| crystal | space group | theory | result |
|---|---|---|---|
| ScPt3 | P6_3/mmc | DFT-r2SCAN | ε″ (interband, 0.5 eV) 80; ε″ (interband, 0.75 eV) 42; ε″ (interband, 1 eV) 35; ε″ (interband, 1.25 eV) 23; ε″ (interband, 1.5 eV) 19; ε″ (interband, 2 eV) 23 |
| CeZrTaN3 | P2_1/m | DFT-r2SCAN | ε″ (interband, 3 eV) 7.8; ε″ (interband, 5 eV) 7.7 |
| Hf2GaAl5 | Pbam | DFT-r2SCAN | ε″ (interband, 3 eV) 16; ε″ (interband, 5 eV) 12 |
| HfNi2Zn | Fm-3m | DFT-r2SCAN | ε″ (interband, 0.5 eV) 63; ε″ (interband, 0.75 eV) 65; ε″ (interband, 1 eV) 32; ε″ (interband, 1.25 eV) 12; ε″ (interband, 1.5 eV) 8.4; ε″ (interband, 2 eV) 14 |
| ZrAg2Au | I-4m2 | DFT-r2SCAN | ε″ (interband, 0.5 eV) 83; ε″ (interband, 0.75 eV) 51; ε″ (interband, 1 eV) 27; ε″ (interband, 1.25 eV) 17; ε″ (interband, 1.5 eV) 16; ε″ (interband, 2 eV) 12 |
| BaMg3Al2 | C2/m | DFT-r2SCAN | ε″ (interband, 0.5 eV) 55; ε″ (interband, 0.75 eV) 34; ε″ (interband, 1 eV) 30; ε″ (interband, 1.25 eV) 26; ε″ (interband, 1.5 eV) 24; ε″ (interband, 2 eV) 22 |
| Y2Zn7Al | P-4m2 | DFT-r2SCAN | ε″ (interband, 3 eV) 14; ε″ (interband, 5 eV) 7.3 |
| Sc3IrB7 | Cmcm | DFT-r2SCAN | ε″ (interband, 0.5 eV) 40; ε″ (interband, 0.75 eV) 32; ε″ (interband, 1 eV) 27; ε″ (interband, 1.25 eV) 19; ε″ (interband, 1.5 eV) 13; ε″ (interband, 2 eV) 14 |
| AuNb2S4 | P3m1 | r²SCAN+rVV10 | ε″ (interband, 3 eV) 14; ε″ (interband, 5 eV) 13 |
| Y2RhAgC | P4/mmm | DFT-r2SCAN | ε″ (interband, 3 eV) 8.2; ε″ (interband, 5 eV) 6.0 |
| Ca2La2Sb2N | I4/mmm | r²SCAN+rVV10 | ε″ (interband, 0.5 eV) 8.1; ε″ (interband, 0.75 eV) 5.1; ε″ (interband, 1 eV) 2.2; ε″ (interband, 1.25 eV) 1.5; ε″ (interband, 1.5 eV) 2.8; ε″ (interband, 2 eV) 4.8 |
| BaPtP | P-6m2 | DFT-r2SCAN | ε″ (interband, 0.5 eV) 0.02; ε″ (interband, 0.75 eV) 0.48; ε″ (interband, 1 eV) 1.8; ε″ (interband, 1.25 eV) 22; ε″ (interband, 1.5 eV) 25; ε″ (interband, 2 eV) 8.1 |
| Ca2Cu3AgP4 | P-4m2 | DFT-r2SCAN | ε″ (interband, 3 eV) 10; ε″ (interband, 5 eV) 9.0 |
| AgSb2As | P4mm | DFT-r2SCAN | ε″ (interband, 3 eV) 11; ε″ (interband, 5 eV) 3.6 |
| Y8Ge3PTe4 | R-3m | r²SCAN+rVV10 | ε″ (interband, 3 eV) 8.6; ε″ (interband, 5 eV) 10 |
| Ca2LaAg2Al7 | R-3m | DFT-r2SCAN | ε″ (interband, 3 eV) 16; ε″ (interband, 5 eV) 5.1 |